Calculated properties

With r²SCAN+U, we obtain for Fe₃₂O₃₅ (P1) a total magnetic moment per formula unit of 0.00 μB. Calculations on CsC₅ (C2/c) with r²SCAN+rVV10 yield a total magnetic moment of 0.00 μB per formula unit. Calculations on TiNbMoCo (F-43m) with SCAN (remark: other calculations of this phase find no net moment) yield a total spin moment of 0.62 μB/formula unit. Calculations on In₃Pd₄Sc (I4/mmm) with DFT (r2SCAN) yield a net magnetic moment of 0.00 μB/formula unit.